r2SCAN+SOC gives valence-band holes in Cs2Te3 (space group Cmc2_1, no. 36) (remark: The undoped crystal's own electrons and holes change the coefficient by 10 μV/K or more up to 10¹⁸ per cm³ at 600 K and up to 10¹⁹ at 900 K, and the second set's often at heavier doping and lower temperature too. Those values, of which some even have their sign reversed, hang on the gap, and on giving electrons and holes the same relaxation time. r2SCAN usually makes a gap too narrow. HSE06 gives these bands a gap of 1.08 eV) a S at carrier concentration 1e+18 cm⁻³ and T = 900 K of -322 uV/K, a S at carrier concentration 1e+19 cm⁻³ and T = 900 K of 115 uV/K, a S at carrier concentration 1e+20 cm⁻³ and T = 900 K of 356 uV/K and a S at carrier concentration 1e+21 cm⁻³ and T = 900 K of 164 uV/K. HSE06+SOC predicts that electron transport in LiTa3O8 (space group P2_1/c, no. 14) has a S at carrier concentration 1e+18 cm⁻³ and T = 900 K of -784 uV/K, a S at carrier concentration 1e+19 cm⁻³ and T = 900 K of -586 uV/K, a S at carrier concentration 1e+20 cm⁻³ and T = 900 K of -388 uV/K and a S at carrier concentration 1e+21 cm⁻³ and T = 900 K of -194 uV/K. r2SCAN+SOC gives valence-band holes in ordered Hf0.5Ti0.5O2 (space group I4_1/a, no. 88) a S at carrier concentration 1e+18 cm⁻³ and T = 900 K of 838 uV/K, a S at carrier concentration 1e+19 cm⁻³ and T = 900 K of 639 uV/K, a S at carrier concentration 1e+20 cm⁻³ and T = 900 K of 442 uV/K and a S at carrier concentration 1e+21 cm⁻³ and T = 900 K of 249 uV/K. r2SCAN+SOC gives valence-band holes in NASICON NaTi2(PO4)3 a S at carrier concentration 1e+18 cm⁻³ and T = 900 K of 719 uV/K, a S at carrier concentration 1e+19 cm⁻³ and T = 900 K of 521 uV/K, a S at carrier concentration 1e+20 cm⁻³ and T = 900 K of 323 uV/K and a S at carrier concentration 1e+21 cm⁻³ and T = 900 K of 132 uV/K. HSE06+SOC gives valence-band holes in CaRh2Si2 (space group I4/mmm, no. 139) a S at carrier concentration 1e+18 cm⁻³ and T = 900 K of 3 uV/K, a S at carrier concentration 1e+19 cm⁻³ and T = 900 K of 3 uV/K, a S at carrier concentration 1e+20 cm⁻³ and T = 900 K of 2 uV/K and a S at carrier concentration 1e+21 cm⁻³ and T = 900 K of 2 uV/K. r2SCAN+SOC gives holes in Ta3B2 (space group P4/mbm) (remark: The undoped crystal's own electrons and holes change the coefficient by 10 μV/K or more up to 10²¹ per cm³ at 300 K, up to 10²¹ at 600 K and up to 10²¹ at 900 K, and the second set's often at heavier doping and lower temperature too. Those values hang on the overlap, and on giving electrons and holes the same relaxation time. r2SCAN can close a real gap) a S at carrier concentration 1e+18 cm⁻³ and T = 900 K of 15 uV/K, a S at carrier concentration 1e+19 cm⁻³ and T = 900 K of 15 uV/K, a S at carrier concentration 1e+20 cm⁻³ and T = 900 K of 15 uV/K and a S at carrier concentration 1e+21 cm⁻³ and T = 900 K of 13 uV/K. HSE06+SOC gives valence-band holes in ordered InTe0.5Se0.5 (space group P-6m2, no. 187) a S at carrier concentration 1e+18 cm⁻³ and T = 900 K of 276 uV/K, a S at carrier concentration 1e+19 cm⁻³ and T = 900 K of 327 uV/K and a S at carrier concentration 1e+20 cm⁻³ and T = 900 K of 152 uV/K. HSE06+SOC gives valence-band holes in CdZrF6 (space group Fm-3m, no. 225) a S at carrier concentration 1e+18 cm⁻³ and T = 900 K of 832 uV/K, a S at carrier concentration 1e+19 cm⁻³ and T = 900 K of 633 uV/K, a S at carrier concentration 1e+20 cm⁻³ and T = 900 K of 434 uV/K and a S at carrier concentration 1e+21 cm⁻³ and T = 900 K of 235 uV/K. r2SCAN+SOC predicts that valence-band holes in PMCA Cu2ZnSnS4 (remark: The undoped crystal's own electrons and holes change the coefficient by 10 μV/K or more up to 10¹⁸ per cm³ at 300 K, up to 10²⁰ at 600 K and up to 10²⁰ at 900 K, and the second set's often at heavier doping and lower temperature too. Those values, of which some even have their sign reversed, hang on the gap, and on giving electrons and holes the same relaxation time. r2SCAN usually makes a gap too narrow. HSE06 gives these bands a gap of 0.98 eV) has a S at carrier concentration 1e+18 cm⁻³ and T = 900 K of -64 uV/K, a S at carrier concentration 1e+19 cm⁻³ and T = 900 K of -30 uV/K, a S at carrier concentration 1e+20 cm⁻³ and T = 900 K of 223 uV/K and a S at carrier concentration 1e+21 cm⁻³ and T = 900 K of 173 uV/K. r2SCAN+SOC gives electron transport in Na2MgSi5O12 clinopyroxene a S at carrier concentration 1e+18 cm⁻³ and T = 900 K of -533 uV/K, a S at carrier concentration 1e+19 cm⁻³ and T = 900 K of -336 uV/K and a S at carrier concentration 1e+20 cm⁻³ and T = 900 K of -155 uV/K. HSE06+SOC gives valence-band holes in CaO2 (space group Immm, no. 71) a S at carrier concentration 1e+18 cm⁻³ and T = 900 K of 773 uV/K, a S at carrier concentration 1e+19 cm⁻³ and T = 900 K of 575 uV/K, a S at carrier concentration 1e+20 cm⁻³ and T = 900 K of 378 uV/K and a S at carrier concentration 1e+21 cm⁻³ and T = 900 K of 198 uV/K. HSE06+SOC predicts that valence-band holes in elpasolite Cs2NaYBr6 (space group Fm-3m, no. 225) has a S at carrier concentration 1e+18 cm⁻³ and T = 900 K of 786 uV/K, a S at carrier concentration 1e+19 cm⁻³ and T = 900 K of 587 uV/K, a S at carrier concentration 1e+20 cm⁻³ and T = 900 K of 389 uV/K and a S at carrier concentration 1e+21 cm⁻³ and T = 900 K of 195 uV/K. r2SCAN+SOC gives electron transport in Pd3V2S8 (space group P-3m1, no. 164) (remark: The undoped crystal's own electrons and holes change the coefficient by 10 μV/K or more up to 10¹⁸ per cm³ at 900 K, and the second set's often at heavier doping and lower temperature too. Those values hang on the gap, and on giving electrons and holes the same relaxation time. r2SCAN usually makes a gap too narrow. HSE06 gives these bands a gap of 1.71 eV) a S at carrier concentration 1e+18 cm⁻³ and T = 900 K of -429 uV/K, a S at carrier concentration 1e+19 cm⁻³ and T = 900 K of -492 uV/K, a S at carrier concentration 1e+20 cm⁻³ and T = 900 K of -304 uV/K and a S at carrier concentration 1e+21 cm⁻³ and T = 900 K of -124 uV/K. r2SCAN+SOC gives valence-band holes in GeSeS (space group P2_1/c, no. 14) a S at carrier concentration 1e+18 cm⁻³ and T = 900 K of 789 uV/K, a S at carrier concentration 1e+19 cm⁻³ and T = 900 K of 591 uV/K, a S at carrier concentration 1e+20 cm⁻³ and T = 900 K of 393 uV/K and a S at carrier concentration 1e+21 cm⁻³ and T = 900 K of 200 uV/K. HSE06+SOC gives electron transport in Li2PbO3 (space group C2/c, no. 15) a S at carrier concentration 1e+18 cm⁻³ and T = 900 K of -522 uV/K, a S at carrier concentration 1e+19 cm⁻³ and T = 900 K of -326 uV/K and a S at carrier concentration 1e+20 cm⁻³ and T = 900 K of -147 uV/K. HSE06+SOC predicts that holes in WMo2Se6 (space group P3m1) has a S at carrier concentration 1e+18 cm⁻³ and T = 900 K of 576 uV/K, a S at carrier concentration 1e+19 cm⁻³ and T = 900 K of 382 uV/K, a S at carrier concentration 1e+20 cm⁻³ and T = 900 K of 204 uV/K and a S at carrier concentration 1e+21 cm⁻³ and T = 900 K of 97 uV/K. r2SCAN+SOC predicts that valence-band holes in WS2 (space group P-6m2, no. 187) (remark: The undoped crystal's own electrons and holes change the coefficient by 10 μV/K or more up to 10¹⁸ per cm³ at 900 K, and the second set's often at heavier doping and lower temperature too. Those values hang on the gap, and on giving electrons and holes the same relaxation time. r2SCAN usually makes a gap too narrow. HSE06 gives these bands a gap of 1.59 eV) has a S at carrier concentration 1e+18 cm⁻³ and T = 900 K of 576 uV/K, a S at carrier concentration 1e+19 cm⁻³ and T = 900 K of 398 uV/K, a S at carrier concentration 1e+20 cm⁻³ and T = 900 K of 213 uV/K and a S at carrier concentration 1e+21 cm⁻³ and T = 900 K of 93 uV/K. r2SCAN+SOC gives valence-band holes in TaPtS5 (space group Cmcm, no. 63) (remark: The undoped crystal's own electrons and holes change the coefficient by 10 μV/K or more up to 10²⁰ per cm³ at 300 K, up to 10²¹ at 600 K and up to 10²¹ at 900 K, and the second set's often at heavier doping and lower temperature too. Those values hang on the overlap, and on giving electrons and holes the same relaxation time. r2SCAN can close a real gap. HSE06 gives these bands no gap) a S at carrier concentration 1e+19 cm⁻³ and T = 900 K of 5 uV/K and a S at carrier concentration 1e+21 cm⁻³ and T = 900 K of 11 uV/K. r2SCAN+SOC gives electron transport in SrCa2Te3 (space group P-3m1, no. 164) a S at carrier concentration 1e+18 cm⁻³ and T = 900 K of -629 uV/K, a S at carrier concentration 1e+19 cm⁻³ and T = 900 K of -431 uV/K, a S at carrier concentration 1e+20 cm⁻³ and T = 900 K of -239 uV/K and a S at carrier concentration 1e+21 cm⁻³ and T = 900 K of -82 uV/K. r2SCAN+SOC gives electrons in YPSe4 (space group P-1) a S at carrier concentration 1e+18 cm⁻³ and T = 900 K of -672 uV/K, a S at carrier concentration 1e+19 cm⁻³ and T = 900 K of -475 uV/K, a S at carrier concentration 1e+20 cm⁻³ and T = 900 K of -280 uV/K and a S at carrier concentration 1e+21 cm⁻³ and T = 900 K of -108 uV/K. HSE06+SOC predicts that electrons in Ag5InF8 (space group C2/m) has a S at carrier concentration 1e+18 cm⁻³ and T = 900 K of -545 uV/K, a S at carrier concentration 1e+19 cm⁻³ and T = 900 K of -348 uV/K and a S at carrier concentration 1e+20 cm⁻³ and T = 900 K of -164 uV/K. HSE06+SOC predicts that electron transport in AgCd2InSe4 (space group I-42m, no. 121) has a S at carrier concentration 1e+18 cm⁻³ and T = 900 K of -360 uV/K, a S at carrier concentration 1e+19 cm⁻³ and T = 900 K of -178 uV/K and a S at carrier concentration 1e+20 cm⁻³ and T = 900 K of -62 uV/K. r2SCAN+SOC gives valence-band holes in GaVO4 (space group C2/m, no. 12) a S at carrier concentration 1e+18 cm⁻³ and T = 900 K of 838 uV/K, a S at carrier concentration 1e+19 cm⁻³ and T = 900 K of 640 uV/K, a S at carrier concentration 1e+20 cm⁻³ and T = 900 K of 442 uV/K and a S at carrier concentration 1e+21 cm⁻³ and T = 900 K of 247 uV/K. r2SCAN+SOC gives valence-band holes in CsSb(PO4)2 (space group P-3, no. 147) a S at carrier concentration 1e+18 cm⁻³ and T = 900 K of 844 uV/K, a S at carrier concentration 1e+19 cm⁻³ and T = 900 K of 646 uV/K, a S at carrier concentration 1e+20 cm⁻³ and T = 900 K of 447 uV/K and a S at carrier concentration 1e+21 cm⁻³ and T = 900 K of 249 uV/K. r2SCAN+SOC gives valence-band holes in RbSb2Se4 (space group P-1, no. 2) (remark: The undoped crystal's own electrons and holes change the coefficient by 10 μV/K or more up to 10¹⁸ per cm³ at 900 K, and the second set's often at heavier doping and lower temperature too. Those values hang on the gap, and on giving electrons and holes the same relaxation time. r2SCAN usually makes a gap too narrow. HSE06 gives these bands a gap of 1.56 eV) a S at carrier concentration 1e+18 cm⁻³ and T = 900 K of 638 uV/K, a S at carrier concentration 1e+19 cm⁻³ and T = 900 K of 469 uV/K, a S at carrier concentration 1e+20 cm⁻³ and T = 900 K of 273 uV/K and a S at carrier concentration 1e+21 cm⁻³ and T = 900 K of 99 uV/K. r2SCAN+SOC gives valence-band holes in Nd(OH)2Cl (space group P2_1/m, no. 11) a S at carrier concentration 1e+18 cm⁻³ and T = 900 K of 786 uV/K, a S at carrier concentration 1e+19 cm⁻³ and T = 900 K of 588 uV/K, a S at carrier concentration 1e+20 cm⁻³ and T = 900 K of 392 uV/K and a S at carrier concentration 1e+21 cm⁻³ and T = 900 K of 208 uV/K. r2SCAN+SOC predicts that electrons in Pb4Zr3TiO12 (space group Pm) has a S at carrier concentration 1e+18 cm⁻³ and T = 900 K of -713 uV/K, a S at carrier concentration 1e+19 cm⁻³ and T = 900 K of -516 uV/K, a S at carrier concentration 1e+20 cm⁻³ and T = 900 K of -324 uV/K and a S at carrier concentration 1e+21 cm⁻³ and T = 900 K of -152 uV/K. HSE06+SOC predicts that electron transport in Ruddlesden-Popper Sr2TiO4 has a S at carrier concentration 1e+18 cm⁻³ and T = 900 K of -634 uV/K, a S at carrier concentration 1e+19 cm⁻³ and T = 900 K of -436 uV/K, a S at carrier concentration 1e+20 cm⁻³ and T = 900 K of -238 uV/K and a S at carrier concentration 1e+21 cm⁻³ and T = 900 K of -61 uV/K. HSE06+SOC gives electron transport in pyrochlore Y2Hf2O7 a S at carrier concentration 1e+18 cm⁻³ and T = 900 K of -583 uV/K, a S at carrier concentration 1e+19 cm⁻³ and T = 900 K of -386 uV/K, a S at carrier concentration 1e+20 cm⁻³ and T = 900 K of -198 uV/K and a S at carrier concentration 1e+21 cm⁻³ and T = 900 K of -60 uV/K. r2SCAN+SOC gives holes in Ca2BN2F (space group Pnma) a S at carrier concentration 1e+18 cm⁻³ and T = 900 K of 672 uV/K, a S at carrier concentration 1e+19 cm⁻³ and T = 900 K of 474 uV/K, a S at carrier concentration 1e+20 cm⁻³ and T = 900 K of 278 uV/K and a S at carrier concentration 1e+21 cm⁻³ and T = 900 K of 106 uV/K.